At the HSE level, Cd1 Cl8 Hg1 K2 Pd1 (Cm) shows a volume of the conventional unit cell (26 atoms) of 725.4 Å³ and a volume per atom of 27.90 Å³.

According to SevenNet-l3i5+D3(BJ) (machine-learned potential), O3 Sr1 Zr1 (R3m) has a volume of the conventional unit cell (hexagonal axes) of 219.2 Å³ and a number of atoms in the cell of 15.